Simulation summary

SrLa2Au (P4mm)
functional: SG4
cell volume: 130.0 Å³
number of formula units Z: 1

NaScRuH6 (F-43m)
functional: DFT (PBEsol)
cell volume (Z = 4): 298.3 Å³

Sc2ZrN2 (R-3m)
functional: DFT (PBEsol)
cell volume (hexagonal axes, Z = 3): 211.8 Å³

La2Pt5Si2 (P4/mmm)
functional: DFT (r2SCAN)
cell volume: 168.3 Å³
number of atoms in the cell: 9
volume per atom: 18.70 Å³

ZnC2 (P4_2/mnm)
functional: DFT (r2SCAN)
cell volume: 73.74 Å³
number of formula units Z: 2

La2IrGe3 (Fmmm)
functional: r2SCAN+rVV10
cell volume: 1092 Å³
number of formula units Z: 8

V4SnN2Se (P-6m2)
functional: DFT (PBEsol)
cell volume: 99.56 Å³
number of atoms in the cell: 8
volume per atom: 12.44 Å³

CuGeF6 (P-3)
functional: SevenNet-0 (machine-learned potential)
cell volume: 316.3 Å³
number of formula units Z: 3